compound & symmetry & system & experiment & theory & remark & theoretical bandgap energy [eV] \\
\hline
mercury zinc chromium oxide (HgZnCr2O8) & P-3m1 & - & - & DFT-HSE06 & - & 3.10 \\
RbGeIBr2 & P21/m & - & - & DFT-HSE06 & - & 3.35 \\
niobium chromium nitride (NbCrN) & P4/nmm & - & - & TPSS & - & 0.00 \\
TiMo2CN2 & I4mm & - & - & HSE03 & - & 0.00 \\
Sc4Co2NiZn intermetallic & R-3m & - & - & DFT-HSE06 & - & 0.00 \\
Hf2CrPt & P4/mmm & - & - & DFT-r2SCAN & - & 0.00 \\
strontium calcium plutonium telluride (SrCaPu2Te4) & P2/m & - & - & DFT-HSE06 & - & 0.00 \\
yttrium silver tin selenide (YAgSn2Se4) & P2/m & - & - & r2SCAN+rVV10 & - & 0.64 \\
Ba3Sr4Ag2 intermetallic & C2/m & - & - & DFT-r2SCAN & - & 0.00 \\
vysotskite (PdS) & P42/m & - & band gap 1.6 eV & revPBE+D3 & - & 0.00 \\
YMg2Ag4Zn intermetallic & R-3m & - & - & DFT-r2SCAN & - & 0.00 \\
cesium mercury gold selenide (CsHgAuSe2) & Cmme & - & - & DFT-HSE06 & - & 2.04 \\
gallium carbide (Ga4C3) & R-3m & (0001)-plane biaxial strain: -0.8% & - & GW (G₀W₀@r2SCAN) & - & 0.92 \\
RbPtO6I & P312 & - & - & CAM-B3LYP & - & 7.00 \\
Zr2N2O & I4/mmm & (100)-plane biaxial strain: +3% & - & GW (G₀W₀@HSE06) & - & 3.30 \\
ZrSn2SSe5 & P3m1 & - & - & r2SCAN+rVV10 & - & 0.88 \\
lanthanum hafnate pyrochlore & - & - & La2Hf2O7 (Fd-3m): band gap 5.6 eV (film, photoconductivity) & DFT-HSE06 & - & 5.96 \\
RbLiGeF6 & P312 & - & - & SCAN+rVV10 & - & 7.11 \\
AlTaO4 (aluminum tantalate) & Cmmm & - & - & DFT-HSE06 & - & 3.49 \\
copper platinum fluoride (CuPtF6) & Cc & - & - & DFT-HSE06 & - & 3.62 \\
cesium indium oxide (Cs3InO3) & P-1 & - & - & DFT-HSE06 & - & 3.54 \\
Hf3ZrS2 & P-3m1 & - & - & DFT-HSE06 & - & 0.00 \\
terbium copper germanide (TbCuGe) & P63mc & - & - & DFT-r2SCAN & 4f levels left out & 0.00 \\
iron aluminum silicide (Fe3Al2Si4) & Cmcm & - & - & HSEsol & - & 0.00 \\
calcium lanthanum magnesium nitride (CaLa2MgN) & P4/mmm & - & - & r2SCAN+rVV10 & - & 0.00 \\
gadolinium manganese aluminum sulfide (Gd3MnAlS7) & P63 & - & - & DFT-r2SCAN & - & 1.76 \\
Rb2SrI2Cl2 & I4/mmm & - & - & DFT-HSE06 & - & 4.95 \\
Mg5Ag2Ga & Pbam & - & - & DFT-r2SCAN & - & 0.00 \\
Fe2Pd8Te & C2/m & - & - & DFT-HSE06 & - & 0.00 \\
NbTaV & Imma & +4.5% shear strain between [100] and [001] & - & DFT (LDA) & - & 0.00 \\
pyrite-type SnN2 & - & (001) face, 12.7 Å slab & - & optB86b-vdW & - & 0.35 \\
C12H18Fe3N4O18 & P-1 & - & - & DFT-HSE06 & - & 1.55 \\